DFT results

## PtSnS2Se2, neutral selenium vacancy (next to 1 Pt and 2 Sn) in a sheet, 36-atom cell
HISS+SOC results
theoretical maximum bandgap in the neighbourhood of the Fermi energy: 2.010 eV
theoretical ε(lowest unoccupied) − ε(highest occupied): 2.010 eV

## MnCa5S6 (C2/m)
r2SCAN shifted to the HSE06 gap results
long-wavelength index of refraction: 2.16
electronic dielectric constant: 4.68
refractive index n (λ = 589 nm): 2.24
optical anisotropy Δn in the long-wavelength limit: 0.002
refractive-index anisotropy at 589 nm: 0.003
Abbe number Vd: 21